NpLiRbCl$_6$ (P-31c) was studied in r2SCAN+U, where its magnetisation equals 0.12 T.
Fe$_4$MnHf (F-43m) was studied in DFT-r2SCAN, where its magnetisation equals 1.67 T and its spin polarisation at Fermi level equals 3 %.
AlCuNaF$_6$ (C2/c) was studied in r2SCAN+U, where its magnetisation equals 0.11 T.
RhCo$_2$ (Cm) was studied in DFT-r2SCAN, where its magnetisation equals 1.49 T and its spin polarisation at Fermi level equals -58 %.
TiMn$_2$Na$_3$Se$_6$ (C2/m) was studied in DFT-r2SCAN, where its magnetisation equals 0.40 T and its spin polarisation at Fermi level equals 100 %.
Within r2SCAN+U, ReCoSr$_2$O$_6$ (P2$_1$/c) is found to have a magnetisation of 0.19 T.
Within r2SCAN+U+rVV10, CrFeO$_2$Cl$_2$ (Pmm2) is found to have a magnetisation of 0.36 T.
TaMnMg$_2$O$_6$ (P1) was studied in r2SCAN+U, where its magnetisation equals 0.44 T.
Sn$_3$Al$_2$La$_3$ (Cmcm) was studied in DFT-r2SCAN, where its magnetisation equals 0.047 T and its spin polarisation at Fermi level equals -58 %.
Within r2SCAN+U, Sr4NiRuO8 (Cmmm) is found to have a magnetisation of 0.25 T and a spin polarisation at Fermi level of 100 %.
Within DFT-r2SCAN, HfCo6P4 (P-6m2) is found to have a magnetisation of 0.36 T and a spin polarisation at Fermi level of 41 %.
HfPu$_2$UN$_4$ (P2/m) was studied in DFT-r2SCAN, where its magnetisation equals 0.99 T and its spin polarisation at Fermi level equals 20 %.
Within DFT-r2SCAN, Co2Ni9Pd (P4/mmm) is found to have a magnetisation of 0.97 T and a spin polarisation at Fermi level of -74 %.
Eu5Ge3 (I4/mcm) was studied in DFT-r2SCAN, where its magnetisation equals 1.77 T and its spin polarisation at Fermi level equals 88 %.
Co$_5$Fe$_{12}$Y$_2$ (R-3m) was studied in DFT-r2SCAN, where its magnetisation equals 1.80 T and its spin polarisation at Fermi level equals -57 %.
Within DFT-r2SCAN, Al$_2$La$_6$Ge (P-62m) is found to have a magnetisation of 0.16 T and a spin polarisation at Fermi level of 67 %.
Cs$_2$NpO$_2$Cl$_4$ (dicesium neptunyl tetrachloride) (I4/mmm) was studied in r2SCAN+rVV10, where its magnetisation equals 0.044 T.
In the lab, InMnNi2 (Fm-3m) shows a saturation moment per atom of 1.1 μB. Within DFT-r2SCAN, InMnNi$_2$ (I4/mmm) is found to have a magnetisation of 1.05 T and a spin polarisation at Fermi level of -17 %.
Within DFT-r2SCAN, CaNi2Pt (R-3m) is found to have a magnetisation of 0.19 T and a spin polarisation at Fermi level of -50 %.
Within r2SCAN+U, Mn$_2$O$_3$F (C2) is found to have a magnetisation of 1.36 T and a spin polarisation at Fermi level of 100 %.
UNp4S10 (I4/m, #87) was studied in DFT-r2SCAN, where its magnetisation equals 0.48 T.
AgTi$_4$C$_3$ (P6$_3$/mmc) was studied in DFT-r2SCAN, where its magnetisation equals 0.029 T and its spin polarisation at Fermi level equals -15 %.
Within r2SCAN+U, Ni$_2$CrV$_3$P$_6$O$_{24}$ (P1) is found to have a magnetisation of 0.30 T.
NpCoSrO$_5$ (C2/c) was studied in r2SCAN+U, where its magnetisation equals 0.38 T.